DFT results

| crystal | space group | case | method | remark | result |
|---|---|---|---|---|---|
| CaGa2Ni2 | P4/nmm, No. 129 | - | r²SCAN | - | volume-normalized absorption cross section of a small nanosphere in water (400–700 nm) 25 μm²/μm³; volume-normalized absorption cross section of a small nanosphere in water (700–1350 nm) 4.8 μm²/μm³ |
| AgCuZr | P-6m2, No. 187 | - | MACE-MPA-0 (machine-learned potential) | - | heat of formation -0.09 eV/atom |
| NiAu2(CN)8·8H2O | P-1, No. 2 | - | r2SCAN+rVV10 | - | μ_0M_s 0.046 T |
| InTa4(001) slab | I4/m, No. 87 | 3.5 Å film | HSE | doubtful: it includes the strain energy of another functional's geometry | surface energy per unit area 2.32 J m⁻² |
| Na3CmCl6 | R3, No. 146 | - | r2SCAN+rVV10 | - | site-projected magnetic moment of curium 6.67 Bohr magnetons |
| orthorhombic Cu3Sn (001) on a cubic PtP2 (100) substrate | - | - | r2SCAN+rVV10 | - | shortest interatomic distance across the interface 2.22 Å; interface dipole (ID) -0.707 eV |
| ordered W0.5Mo0.5S0.75Te1.25 | P3m1, No. 156 | Sb_S (site 3 of 3), 1 in 12 | r2SCAN+rVV10 | - | length of lattice vector a 3.412 Å; lattice parameter c 27.09 Å; average distance from the dopant site to its 3 nearest neighbors 2.723 Å; volumetric strain based on volume per atom 0.862 % |
| GdLa3O | P4/mmm, No. 123 | - | MACE-MPA-0 (machine-learned potential) | - | heat of formation -1.20 eV/atom |
| Ir3W | Pm-3m, No. 221 | - | RPA@PBEsol | doubtful: it includes the strain energy of another functional's geometry | heat of formation -0.29 eV/atom |
| ordered In0.5Ga0.5F2 | C2/c, No. 15 | - | r2SCAN+rVV10 | - | heat of formation -2.53 eV/atom |
| Cl6H8P2Pu | Fm-3m, No. 225 | - | r2SCAN+rVV10 | - | V_zz(P) 0.00 ×10²¹ V/m²; V_zz(H) 1.66 ×10²¹ V/m²; EFG asymmetry parameter η at the H site 0.00; H quadrupolar coupling magnitude 0.115 MHz; H NQR frequency ν_NQR (highest line) 0.086 MHz; V_zz(Cl) 4.74 ×10²¹ V/m² |
| Li2SiSe3 | Cmc21 | - | r2SCAN shifted to the HSE06 gap | - | refractive index in the long-wavelength limit 2.20; optical dielectric constant 4.86; n at 589 nm 2.31; birefringence in the long-wavelength limit 0.068; birefringence at 589 nm 0.096; Abbe number 15 |
| BeCd3Te4 | P-43m, No. 215 | Cd_Te, in the growth that favours it most | r2SCAN+rVV10 with HSE06 band edges | - | formation energy with the Fermi level at midgap 2.19 eV |
| B2K3O12Ta3 | P-62m, No. 189 | - | r²SCAN | signs depend on the cell's orientation | optical-phonon contribution to the Pockels tensor element r11 -0.62 pm/V |
| AsO8VY2 | I-4m2, No. 119 | - | mBEEF | - | cell volume per atom 13.4 Å³ per atom |
| Au3Ga4La2Zn | P-4m2, No. 115 | - | r²SCAN | metallic, and in good metals electrons carry most of the heat | ratio of bulk modulus to shear modulus 2.59; longitudinal sound velocity 3.88 km/s; transverse speed of sound 1.96 km/s; mean acoustic wave velocity 2.19 km/s; Debye temp. 238 K; minimum lattice thermal conductivity κ_min 0.58 W/m·K |